Computed values

| crystal | symmetry | case | theory | remark | formation energy per atom [eV per atom] | measured |
|---|---|---|---|---|---|---|
| MnAlSi | I4mm | - | r2SCAN meta-GGA | - | -0.29 | - |
| monoclinic NaTl<sub>2</sub>BiF<sub>6</sub> | P2<sub>1</sub>/c | - | r2SCAN meta-GGA | - | -2.38 | - |
| monoclinic aluminum bromide (AlBr<sub>3</sub>) | P2<sub>1</sub>/c | - | r2SCAN meta-GGA | - | -1.26 | formation enthalpy -527.2 kJ/mol (monoclinic, 298 K) |
| hexagonal YScZn<sub>4</sub> | P6/mmm | - | r2SCAN meta-GGA | - | -0.44 | - |
| Ta3Te4Se2 | C2/m | - | r2SCAN+rVV10 | - | -0.59 | - |
| tetragonal LaAg<sub>2</sub>AlPb | I4mm | I4mm order with 100% unlike pairs | DFT (PBEsol) | - | -0.33 | - |
| Mg2ScCl6 | P-1 | - | r2SCAN+rVV10 | - | -2.22 | - |
| C3H10N2O2 | Pna21 | - | r2SCAN+rVV10 | - | -0.48 | - |
| CaN6 | Fddd | - | HSE06 hybrid DFT | - | -0.06 | formation enthalpy 14.6 kJ/mol |
| trigonal BaGeIrO<sub>6</sub> | P312 | - | r2SCAN meta-GGA | - | -1.70 | - |
| trigonal Co<sub>2</sub>Sn<sub>2</sub>Ge | P-3m1 | - | TPSS | doubtful: it includes the strain energy of another functional's geometry | -0.06 | - |
| BaOsAsO6 | P312 | - | HSE06 hybrid DFT | not the ground state | -1.66 | - |